Calculations on Zn₂CdO₃ [I4̄m2] with AM05 yield a volume of the conventional unit cell (12 atoms) of 158.5 Å³.